First-principles data

AlU3O6(OH)6 [R-3]; r2SCAN meta-GGA; conventional cell volume (hexagonal axes, 66 atoms) 766.3 Å³; volume per atom 11.61 Å³
KNiP [P63/mmc]; r2SCAN+rVV10; conventional cell volume (6 atoms) 126.6 Å³; volume per atom 21.10 Å³
Zn2NiPaO6 [C2/c]; r2SCAN+U; conventional cell volume (Z = 4) 488.8 Å³
Li2BaSr2Sc2O5Te2 [I4/mmm]; r2SCAN meta-GGA; conventional cell volume 507.9 Å³; number of formula units Z 2